First-principles data

* α-copper gallium oxide, V(Cu) migration, ion charge: 1, path: the easiest: r2SCAN on a learned potential's paths E_m 0.98 eV
* aluminum oxide (Al₂O₃), interstitial Ge (Geᵢ) diffusion, corundum, q = 0: RPA+ on HSE06's orbitals (remark: this method missed its lab check) migration energy barrier E_m within the (0 0 1) plane 2.05 eV
* aluminum arsenide (AlAs) (#216), interstitial H (Hᵢ) diffusion, zinc-blende, q = +1: HSE06 hybrid DFT migration barrier for 3D diffusion 0.55 eV
* zinc sulphide (ZnS) (#216), interstitial B (Bᵢ) diffusion, zinc-blende, q = +3: HSE06 hybrid DFT migration barrier for 3D diffusion 1.30 eV
* 1T-zirconium disulfide, V(S) migration, ion charge: -2, path: the easiest: r2SCAN+rVV10 on a learned potential's paths E_m 1.57 eV
* CdTe (F-43m), Br migration by the interstitial mechanism, zinc-blende, charge +1: r2SCAN meta-GGA migration barrier for 3D diffusion 0.56 eV
* titanium dioxide (TiO₂) (#141), V(Ti)-mediated La(Ti) diffusion, anatase, q = -5: HSE06 hybrid DFT migration energy along [1 0 0] 2.30 eV
* gallium nitride (GaN) (#186), interstitial Li (Liᵢ) diffusion, wurtzite, q = +1: HSE06 hybrid DFT migration energy along [0 0 1] 1.18 eV